Within r2SCAN, tetragonal SrGdFe4C4 (P4/mmm, No. 123) is found to have a centre of gravity of the occupied C 2p states with respect to the Fermi energy of -4.59 eV. Zr2InSb2 (P4/mbm) was studied in r2SCAN, where its centre of gravity of the occupied Sb 5s states with respect to the Fermi energy equals -9.67 eV, its number of electrons in occupied 5p states per Sb atom equals 3.5 and its centre of gravity of the occupied Sb 5p states with respect to the Fermi energy equals -2.98 eV. Within r2SCAN+rVV10, monoclinic La5BiTe5 (C2/m, No. 12) is found to have a centre of gravity of the occupied Bi 6p states with respect to the Fermi energy of -2.42 eV, a number of electrons in occupied 5s states per Te atom of 1.6, a centre of gravity of the occupied Te 5s states with respect to the Fermi energy of -11.67 eV, a number of electrons in occupied 5p states per Te atom of 4.5 and a centre of gravity of the occupied Te 5p states with respect to the Fermi energy of -3.34 eV. monoclinic Y6PtP2S3 (C2/m, No. 12) was studied in r2SCAN, where its centre of gravity of the occupied S 3p states with respect to the Fermi energy equals -4.95 eV.